When 6H-Ba3SrTa2O9 is calculated with r²SCAN+rVV10, the unit cell volume is 488.7 Å³ and the number of formula units Z is 2.
When cubic BaY2O4 (Fd-3m) is calculated with r²SCAN, the unit-cell volume (56 atoms) is 986.9 Å³.